DFT results

- tantalum niobium tungsten sulfide TaNbW2S8 (P-6m2): GFN1-xTB (tight binding) unit cell volume 202.2 Å³, number of formula units Z 1